First-principles data

Calculations on Ba 3d in tetragonal tungsten bronze Ba3Ta5O15 (reference: barium, in space group 229) with r2SCAN yield an EB referred to the Fermi level of 781.22 eV, a XPS chemical shift of 0.72 eV, an initial-state term of the binding energy shift ΔEB of -0.79 eV and a screening contribution to the core-level shift of 1.51 eV. Calculations on Ga 2p in Ca3Ni2Ga2 (Pbcm) (reference: gallium, in space group 64) with r2SCAN yield an EB referred to the Fermi level of 1115.46 eV, a XPS chemical shift of -0.94 eV, an initial-state term of the binding energy shift ΔEB of -0.74 eV and a screening contribution to the core-level shift of -0.20 eV.